Calculated properties

r2SCAN+rVV10 run on N2S3O2 in C2/c finished: absolute value of eQV_zz/h at the oxygen nucleus = 6.44 MHz, highest-frequency O NQR line = 1.78 MHz
r²SCAN run on Ta4N5 in I4/m, dilute Nb solute on Ta's site finished: solution energy at the solubility limit = -0.03 eV, volume change of the host lattice = 0.5 Å³ per solute atom
r2SCAN+rVV10 run on Ba2Cu2PaSe5 in C2/m finished: abs(m_spin) on Pa (SOC) = 0.87 Bohr magnetons
r²SCAN run on MnFeB2 in Pmn2_1 finished: modulus of rigidity = 180 GPa, Young's modulus (Y) = 427 GPa, Poisson's ratio σ = 0.19, mass per unit volume = 6.67 g cm⁻³, incompressibility K = 224 GPa, universal elastic anisotropy (AU) = 0.13